Calculated properties

At the DFT-r2SCAN level, body-centered tetragonal lithium nitridoborate shows an in-plane electron effective mass m*ab of 1.1 m_0 and an electron mass parallel to the c-axis of 0.64 m_0. At the DFT-r2SCAN level, Ca3CrTa3N8 (#166) shows an in-plane electron effective mass m*ab of 0.35 m_0 and an electron mass parallel to the c-axis of 0.53 m_0. According to r²SCAN+U, RaSr2CoO5 (#140) has an in-plane electron effective mass m*ab of 5.9 m_0. According to r²SCAN+rVV10, CsPtHCl6 (#1) has an electron effective mass along [111] of 1.1 m_0, an effective mass mn* for electrons 15° away from [01−1] of 3.2 m_0 and an effective mass mn* for electrons 22° away from [1−1−1] of 4.6 m_0. At the DFT-r2SCAN level, palladium(II) disulfate (#14) shows an electron effective mass me* along the a direction of 14 m_0. At the r²SCAN+rVV10 level, Na3Tl3SnCl8 (#166) shows an in-plane electron effective mass m*ab of 0.57 m_0 and an electron mass parallel to the c-axis of 0.69 m_0. At the r²SCAN+U level, Ca2MnO3(PO4) (#8) shows an electron effective mass me* along the a direction of 1.6 m_0, a me* (⊥ ab) of 9.3 m_0 and an electron effective mass along the b axis of 9.5 m_0. At the DFT-r2SCAN level, AcGaWO6 (#149) shows an in-plane electron effective mass m*ab of 0.79 m_0 and an electron mass parallel to the c-axis of 2.4 m_0. At the DFT-r2SCAN level, AgBi2S3F (#11) shows an electron effective mass along the b axis of 0.26 m_0, an electron eff. mass (2° off the (100) normal) of 0.50 m_0 and a me* (2° from [001]) of 1.3 m_0. According to DFT-r2SCAN, Rb3Y3PuO8 (#166) has an in-plane electron effective mass m*ab of 5.2 m_0. According to DFT-r2SCAN, Rb2PdC2 (#164) has an in-plane electron effective mass m*ab of 0.90 m_0 and an electron mass parallel to the c-axis of 0.26 m_0. According to r²SCAN+rVV10, C4H12Cl4FeN (#28) has an electron mass parallel to the c-axis of 11 m_0 and an electron effective mass along the b axis of 19 m_0. At the DFT-r2SCAN level, Ag8Sb5As3S16 (P1) shows an electron effective mass me* along the a direction of 0.31 m_0, an effective electron mass at 17° to the b* axis of 1.4 m_0 and a me* (17° from [001]) of 4.1 m_0. According to r²SCAN+U, K5CrO4F2 (Amm2) has an electron mass parallel to the c-axis of 4.5 m_0, an electron effective mass along the b axis of 7.6 m_0 and an electron effective mass me* along the a direction of 24 m_0. According to r²SCAN+rVV10, C18H14N8 (#2) has a me* (5° from [100]) of 1.8 m_0 and an electron effective mass at 5° from the b axis of 13 m_0. According to DFT-r2SCAN, Cs3LiIrO4 (C2/c) has an electron effective mass at 21° from the normal to the ab plane of 17 m_0, an electron effective mass along the b axis of 19 m_0 and an effective mass mn* for electrons 5° away from [10−1] of 31 m_0. According to r²SCAN+rVV10, Pa2BrCl8 (#12) has an electron mass parallel to the c-axis of 1.5 m_0. According to DFT-r2SCAN, Sc2Te2S2O13 (#2) has a me* (3° from [001]) of 0.61 m_0, an electron eff. mass (9° off the (100) normal) of 2.4 m_0 and an electron effective mass at 9° from the b axis of 12 m_0. According to r²SCAN+rVV10, Ag(BF4)2 (C2/m) has an electron effective mass along the b axis of 6.5 m_0, a me* (20° from [100]) of 16 m_0 and an electron effective mass at 20° from the normal to the ab plane of 29 m_0. At the r²SCAN+U level, Fe2O3 (Pna21) shows an electron effective mass me* along the a direction of 4.7 m_0. According to r²SCAN+rVV10, NaSrBr2Cl (#63) has an electron effective mass me* along the a direction of 0.34 m_0, an electron mass parallel to the c-axis of 0.43 m_0 and an electron effective mass along the b axis of 0.47 m_0. According to r²SCAN+rVV10, CsCuZnSe2 (#67) has an electron mass parallel to the c-axis of 0.44 m_0, an electron effective mass along the b axis of 0.44 m_0 and an electron effective mass me* along the a direction of 0.47 m_0. According to DFT-r2SCAN, plutonium oxybromide (#129) has an in-plane electron effective mass m*ab of 4.4 m_0. According to r²SCAN+rVV10, C8H6ClI (P1) has an effective mass mn* for electrons 2° away from [110] of 1.7 m_0, an effective mass mn* for electrons 3° away from [1−10] of 5.3 m_0 and an electron effective mass at 4° from the normal to the ab plane of 14 m_0. At the DFT-r2SCAN level, Na3Ag3ZnCl8 (R-3m) shows an in-plane electron effective mass m*ab of 0.38 m_0 and an electron mass parallel to the c-axis of 0.42 m_0. According to r²SCAN+rVV10, C10H8F6N8O (#9) has an electron effective mass me* along the a direction of 3.8 m_0. At the r²SCAN+U level, Ba2CeMoO6 (#87) shows an in-plane electron effective mass m*ab of 4.2 m_0. At the r²SCAN+rVV10 level, C13H7F6N5 (#15) shows an electron effective mass at 24° from the normal to the ab plane of 2.3 m_0, an effective mass mn* for electrons 2° away from [10−1] of 2.7 m_0 and an electron effective mass along the b axis of 4.3 m_0. According to r²SCAN+rVV10, Fr4Ca3Br10 (I4/mmm) has an in-plane electron effective mass m*ab of 0.36 m_0 and an electron mass parallel to the c-axis of 0.53 m_0. At the r²SCAN+U+rVV10 level, BaMnBr6 (C2/c) shows a me* (3° from [001]) of 1.2 m_0, an electron effective mass along the b axis of 1.4 m_0 and an electron eff. mass (3° off the (100) normal) of 2.7 m_0. According to DFT-r2SCAN, KTlRhF6 (#149) has an in-plane electron effective mass m*ab of 11 m_0 and an electron mass parallel to the c-axis of 19 m_0. At the r²SCAN+rVV10 level, Rb3Y3HfS8 (#166) shows an in-plane electron effective mass m*ab of 0.52 m_0 and an electron mass parallel to the c-axis of 1.3 m_0.